Simulation summary

Compound & Symmetry & Method & Remark & Result \\
\hline
Pd$_{4}$Ge & No. 65 & PET-MAD-S 1.6 (machine-learned potential) & without LO-TO splitting & highest zone-center phonon 239 cm-1 \\
Tl$_{5}$AgI$_{4}$Br$_{2}$ & No. 38 & r²SCAN+rVV10 & - & mean Bader basin volume (Tl) 33.7 Å³; mean Bader basin volume (Ag) 23.9 Å³; mean Bader basin volume (I) 46.7 Å³; mean Bader basin volume (Br) 39.7 Å³ \\